{"compound": "KNaZnO2 (potassium sodium zinc oxide)", "space_group": "C2/c", "method": "r2SCAN", "isochoric specific heat at 298 K [J/(g K)]": 0.679}
{"compound": "TeSeO4", "space_group": "Cc", "method": "r2SCAN", "isochoric specific heat at 298 K [J/(g K)]": 0.430}
{"compound": "Sr3MgGe2 (strontium magnesium germanide)", "space_group": "Ibam", "method": "r2SCAN", "isochoric specific heat at 298 K [J/(g K)]": 0.334}
{"compound": "Li4PbO4 (lithium lead oxide)", "space_group": "Cmcm", "method": "r2SCAN", "isochoric specific heat at 298 K [J/(g K)]": 0.556}
{"compound": "ZnBeSe2 (zinc beryllium selenide)", "space_group": "P3m1", "method": "r2SCAN", "isochoric specific heat at 298 K [J/(g K)]": 0.380}
{"compound": "rhombohedral EuOF", "method": "r2SCAN", "isochoric specific heat at 298 K [J/(g K)]": 0.343}
{"compound": "olivine-type Ca2GeO4", "method": "r2SCAN", "isochoric specific heat at 298 K [J/(g K)]": 0.620}
{"compound": "SnSO4", "space_group": "Pnma", "method": "r2SCAN+rVV10", "isochoric specific heat at 298 K [J/(g K)]": 0.472}
{"compound": "SrAt2", "space_group": "P-3m1", "method": "r2SCAN+rVV10", "isochoric specific heat at 298 K [J/(g K)]": 0.146}
{"compound": "CuPt-ordered In2AsP", "space_group": "R3m", "method": "r2SCAN+rVV10", "isochoric specific heat at 298 K [J/(g K)]": 0.276}
{"compound": "AlPSeS3", "space_group": "P1", "method": "r2SCAN", "isochoric specific heat at 298 K [J/(g K)]": 0.542}
{"compound": "ZnGaAlS4", "space_group": "I-4", "method": "r2SCAN", "isochoric specific heat at 298 K [J/(g K)]": 0.523}
{"compound": "ilmenite NiTiO3", "space_group": "R-3", "method": "r2SCAN+U", "isochoric specific heat at 298 K [J/(g K)]": 0.605}
{"compound": "KEu2I5 (potassium europium iodide)", "space_group": "P21/c", "method": "r2SCAN+rVV10", "isochoric specific heat at 298 K [J/(g K)]": 0.202}
{"compound": "BaSnSi2O6", "space_group": "Cmcm", "method": "r2SCAN", "isochoric specific heat at 298 K [J/(g K)]": 0.429}
{"compound": "Ca2Ni3O8 (calcium nickel oxide)", "space_group": "C2/m", "method": "r2SCAN+U", "isochoric specific heat at 298 K [J/(g K)]": 0.600}
{"compound": "K2TlBr3 (potassium thallium bromide)", "space_group": "Immm", "method": "r2SCAN+rVV10", "isochoric specific heat at 298 K [J/(g K)]": 0.282}